Calculated properties

Formula, Space group, Theory, Remark, ΔE_mix vs. P1 Mg₂PbSiPAs₃ and P1 Cd₂PbSiPAs₃ [meV per atom]
MgCdPbSiPAs₃, P1, DFT-LDA, doubtful: it includes the strain energy of another functional's geometry, -1.362